DFT results

## Fm-3m LaSb(100) on I41/amd YPO4(110)
r2SCAN+rVV10 results
shortest nearest-neighbour distance across the interface: 2.58 angstrom
interface dipole: 0.28 eV

## Li$_{2}$TaNbO$_{6}$ (R3), vacancy on the Ta sublattice (VTa)
DD-RSH-CAM results
(3+/2+) charge transition level above the VBM: 1.30 eV
(3+/2+) charge transition level below the CBM: 5.01 eV
(0/-) charge transition level above the VBM: 2.99 eV
(0/-) charge transition level below the CBM: 3.32 eV
(-/5-) charge transition level above the VBM: 3.12 eV
(-/5-) charge transition level below the CBM: 3.19 eV

## Hf3ZrBi2As2 (P3m1)
PET-OMAD-S (machine-learned potential) results
E$_{f}$: -0.73 eV per atom

## SbAsP$_{2}$ (Cm)
optB88-vdW results
DOS within ~0.4 eV of E$_{F}$: 0.158 states/eV per atom
ΔH$_{mix}$ relative to AsP (P-3m1) and SbP (P-3m1): 7.455 meV per atom

## Cs2ZrO3 (Cmcm)
r2SCAN+rVV10 results
bulk modulus B: 51 GPa

## C$_{5}$H$_{13}$N$_{3}$O$_{3}$ (P-1)
r2SCAN+rVV10 results
electron density-of-states effective mass: 16 m_e
conduction band effective density of states N$_{c}$ at 300 K: 1.6e+21 cm^-3
ΔE to next CB: 0.00 eV
hole effective mass m$_{p}$*: 29 m_e
DOS effective mass m*$_{DOS}$ (holes): 15 m_e
effective density of states in the valence band at 300 K: 1.5e+21 cm^-3

## Mg$_{3}$Pd$_{4}$In (I4/mmm)
r2SCAN results
D(E$_{F}$): 0.38 per eV per atom

## Ca2Sc4Sb3O2 (I4/mmm)
r2SCAN results
density: 4.65 g/cm³

## TlHgSbTe$_{3}$ (Cmc2$_{1}$)
r2SCAN+rVV10 results
band center ε_5s − E$_{VBM}$ of occupied Sb states: -8.87 eV
per-atom electron population of the occupied Sb(5p) states: 2.7
per-atom electron population of the occupied Te(5s) states: 1.9
band center ε_5s − E$_{VBM}$ of occupied Te states: -10.98 eV
per-atom electron population of the occupied Te(5p) states: 4.4
band center ε_5p − E$_{VBM}$ of occupied Te states: -2.34 eV

## Sr$_{2}$RuH$_{6}$ (Fm-3m)
r2SCAN results
phonon cut-off frequency ν$_{max}$: 1786 cm-1
arithmetic mean of the phonon frequencies: 745 cm-1
Debye characteristic temperature from the first moment of the phonon spectrum: 1429 K
largest phonon DOS gap: 585 cm-1
E$_{ZPE}$: 138.6 meV per atom
c$_{v}$ at 298 K: 0.392 kJ/(kg K)

## LiEu$_{2}$IrO$_{6}$ (P2$_{1}$/c), Mössbauer signal from 151Eu nuclei
r2SCAN results
δ$_{IS}$ (Eu, rel. to EuF$_{3}$): -2.5 mm/s

## Al5C3N (P63mc), Si on N's site
HSE06 results
remark: further charges may be stable
(0/-) charge transition level above the VBM: 0.33 eV
(0/-) charge transition level below the CBM: 1.30 eV

## Y2Sc2Si2N (I4/mmm)
PET-OMat-S (machine-learned potential) results
remark: without LO-TO splitting
highest Γ-point phonon frequency: 524 cm-1

## FrLuMo$_{2}$O$_{8}$ (P-3m1)
r2SCAN+U results
first moment of the normalized francium partial phonon density of states: 41 cm-1
first moment of the normalized lutetium partial phonon density of states: 131 cm-1
first moment of the normalized molybdenum partial phonon density of states: 304 cm-1
first moment of the normalized oxygen partial phonon density of states: 413 cm-1

## I-4 ZnIn2Se4(100) on Pm-3m KMnF3(100)
r2SCAN+rVV10 with HSE06 band edges results
barrier height for holes going from the film to the substrate: -0.792 eV
barrier height for electrons going from the substrate to the film: -4.05 eV

## Li$_{4}$TaNb$_{3}$O$_{12}$ (R3), vacancy on the O sublattice (VO), site multiplicity 9, Wyckoff letter b, coordinates 0.01, 0.38, 0.47
r2SCAN with HSE06 band edges results
remark: further charges may be stable
(2+/+) charge transition level above the VBM: 4.08 eV
(+/0) charge transition level above the VBM: 4.32 eV